## Nb₇Ga₂₄Pb [P4/mmm, tetragonal]
DFT-r2SCAN results
volume of the unit cell (Z = 1): 523.2 Å³
volume per atom: 16.35 Å³